First-principles data

TiAl (Pnma, no. 62) by PBE (remark: doubtful: it includes the strain energy of another functional's geometry) → formation energy -0.4 eV per atom; vs observed: TiAl (P4/mmm): formation enthalpy -74.5 kJ/mol
LaAl2C2 (P-3m1, no. 164) by r2SCAN → atomic volume 14 Å³/atom
CeYPt4 (F-43m, no. 216) by r2SCAN → ρ_calc 14.66 g/cm3, cohesive energy of the solid 6.27 eV per atom, electronic DOS g(E_F) 0.459 per eV per atom
pyrite IrS2 by r2SCAN → formation energy -0.4 eV per atom; vs observed: IrS2 (Pnma): formation enthalpy -34.6 kcal/mol, or -0.5 eV/atom (298 K)
Ge5Si (P3m1, no. 156) by PBEsol → lowest optical phonon frequency at Γ (imaginary shown as negative) 54.90 cm^-1, κ_l,avg (300 K) 38.06 W m⁻¹ K⁻¹, lattice thermal conductivity κ_⊥ (normal to c) at 300 K 42.20 W m⁻¹ K⁻¹, isotopically pure lattice thermal conductivity κ_pure at 300 K, averaged over x, y and z 43.10 W m⁻¹ K⁻¹
Na3H(OH)2 (C2/m, no. 12) by r2SCAN → ρ_calc 1.98 g/cm3, decomposition energy (negative if stable) 21 meV per atom, cohesive energy of the solid 3.12 eV per atom
K3AsF6 (C2/m) by r2SCAN → ρ_calc 2.68 g/cm3, decomposition energy (negative if stable) 92 meV per atom, cohesive energy of the solid 3.72 eV per atom
Ga2PAs (P3m1, no. 156), constrained to the In2PAs lattice by PBEsol → lowest optical phonon frequency at Γ (imaginary shown as negative) 70.99 cm^-1
Ba2MgWN4 (I-4) by HSE06 → computed band gap 3.2 eV
Cs2HgI4 (P21/m, no. 11) by HSE06 → computed band gap 2.8 eV
Ni6IrCu (I41/amd, no. 141) by r2SCAN → ρ_calc 11.28 g/cm3, decomposition energy (negative if stable) 28 meV per atom, cohesive energy of the solid 4.84 eV per atom, electronic DOS g(E_F) 1.15 per eV per atom
Y3Fe9Co2B4 (P6/mmm) by r2SCAN → formation energy -0.2 eV per atom